We ran a learned potential, Reuss's bound at 300 K, on a structure that the potential relaxed and DFT didn't on HoCoPd8 in P4/m and found that its Reuss bulk modulus at 300 K by a learned potential is 154.5 GPa.
When NiSe6Br2 in P-1 is calculated with r2SCAN meta-GGA, the least direct gap in r2SCAN, from whose bands the model starts is 0.78 eV.
We ran DFT (PBE) on wurtzite BP (biaxial ε$_{∥}$ = +1.6%, (11-20) plane) and found that its hole mass (harmonic mean over directions) is 0.363 m_e.
When Ba$_{2}$Fe$_{2}$O$_{5}$ in Pmma, No. 51 (transition: Néel) is calculated with r2SCAN linear response, the Curie-Weiss temperature by linear response is -1121 K, the magnon bandwidth by linear response is 150 meV and the magnon speed by linear response is 45.5 km/s.
We ran r2SCAN meta-GGA on AsIr$_{2}$KSb in P4/nmm, No. 129 and found that its shear modulus is 30 GPa and its Young's modulus is 76 GPa.
We ran DFT (PBEsol) on Cl$_{2}$Ti in Fm-3m, No. 225 and found that its lowest optical phonon at the zone centre (negative if imaginary) is 193.1 cm⁻¹.
Measurements on SSr (NaCl type, Fm-3m) at ambient pressure find a smallest direct gap of 4.83 eV (single crystal, 2 K, direct gap at X point). We ran GW (G0W0@PBE) on rock-salt SSr in Fm-3m, No. 225 (at 4 GPa) and found that its computed smallest direct gap is 4.193 eV.
When N$_{2}$VW in P-6m2, No. 187 is calculated with DFT (PBEsol), the resistivity at 300 K is 13 μΩ cm.
When L10 HgPt is calculated with DFT (PBE), the formation energy is 0.0 eV/atom.
When VWN in P4/nmm is calculated with DFT (PBEsol), the resistivity times mean free path, ρλ (in the basal plane) is 5.885 10⁻¹⁶ Ω m², the resistivity times mean free path, ρλ (along c) is 47.67 10⁻¹⁶ Ω m², the Poisson's ratio (Hill average) is 0.286, the longitudinal speed of sound in a polycrystal is 6.537 km/s, the transverse speed of sound in a polycrystal is 3.579 km/s and the elastic Debye temperature is 536.3 K.
When Bi$_{2}$Pt$_{3}$ in R-3m, No. 166 is calculated with r2SCAN+rVV10, the volume is 21 Å³/atom.
We ran HSE06 hybrid DFT on AlGeHSr in P3m1, No. 156 and found that its computed band gap is 1.2 eV.
We ran r2SCAN meta-GGA on Cr$_{3}$O$_{17}$Os$_{3}$Sr$_{5}$ in Cm, No. 8 and found that its magnetic moment is 0.0 μB/atom.
When NiPt$_{3}$Y$_{4}$ in Pm, No. 6 is calculated with r2SCAN meta-GGA, the magnetic moment is 0.0 μB/atom.
We ran r2SCAN meta-GGA on B$_{2}$BeTa$_{2}$ in P4/mbm, No. 127 and found that its formation energy is -0.5 eV/atom.
We ran PBE0 on CdZnTe2 in P-4m2 (on the lattice of HgZnTe2) and found that its computed band gap is 2.5 eV.
We ran HSE06 hybrid DFT on CdNa$_{2}$Sb$_{2}$Yb in Pmc2$_{1}$, No. 26 and found that its computed band gap is 0.8 eV.
When hcp Cd in P6$_{3}$/mmc, No. 194 is calculated with DFT (PBEsol), the lowest optical phonon at the zone centre (negative if imaginary) is 36.87 cm⁻¹.
We ran r2SCAN meta-GGA on Cs$_{2}$IrO$_{4}$Pt in Amm2, No. 38 and found that its magnetic moment is 0.0 μB/atom.
We ran PBEsol with the coupling to phonons on IrLi$_{2}$Sn in F-43m, No. 216 and found that its Sommerfeld coefficient γ is 4.82 mJ/(mol K²).
We ran PET-OMAD-S (machine-learned potential) on AsTa in I4$_{1}$md, No. 109 and found that its bulk modulus is 179 GPa.
We ran GLLB-SC on ZnAl2O4 spinel in Fd-3m (+2.4% uniaxial strain along [001], other dimensions held) and found that its computed band gap is 6.5 eV.
We ran r2SCAN meta-GGA on the Fe$_{2}$Mn$_{2}$N(102) surface in P4/mmm, No. 123 and found that its surface energy is 1.9 J/m2.
We ran HSE06 hybrid DFT on AuBrCl$_{2}$ in C2/m, No. 12 and found that its computed least direct gap is 2.04 eV.